DFT results

According to r²SCAN, the (111) facet of B1 C1 Y1 in C2/m has a work function φ of 2.9 eV.

At the r²SCAN level, the (001) facet of Cr2 Ga1 V3 in P4/mmm (Ga-terminated, with V beneath) shows a work function φ of 4.0 eV.

According to r²SCAN, the (11-26) surface of MgTi2(PO4)3 in R-3c (ending in O (out of 4 O) over 2 O, O (out of P2O), 2 Ti, PO3, half a plane of Mg, 2 P (out of P2O), 3 O (out of 4 O) and O) has a work function φ of 4.8 eV.

At the r²SCAN level, the (131) facet of Al2 In1 Pd3 Y3 in Amm2 (Al-terminated, with Pd beneath) shows a work function φ of 4.0 eV.

According to r²SCAN, the (100) facet of L10 PdAg has a work function φ of 4.7 eV.

According to r²SCAN, the (0001) facet of Al4 C6 Ti3 in R-3m (Al-terminated, with C beneath) has a work function φ of 3.8 eV.

At the GGA-PBEsol level, a (100)-oriented film of Al1 Cu1 Zn2 (slab thickness of about 9 Å, indexed in the ordered cell, Al atoms nearest the surface replaced with In) shows a work function φ of 4.3 eV.

At the r²SCAN level, the (011) facet of Dy1 Zn2 in Imma (DyZn-terminated, with Zn beneath) shows a work function φ of 3.4 eV.

According to GGA-PBEsol, a sheet of GeBiSbSe4 (remark: doubtful) has a work function φ of 5.5 eV.

According to r²SCAN+rVV10, the (211) facet of Hf1 Ru2 Sc1 in Fm-3m has a work function φ of 3.7 eV.

According to r²SCAN, the (001) facet of Fe2 Pt1 Ti1 in P4/mmm (terminated by 2 Fe, with TiPt beneath) has a work function φ of 4.4 eV.

At the r²SCAN level, the (10-10) facet of As1 Pd1 Sr1 in P6<sub>3</sub>/mmc (terminated by a half-occupied layer of Sr, with PdAs beneath) shows a work function φ of 2.6 eV.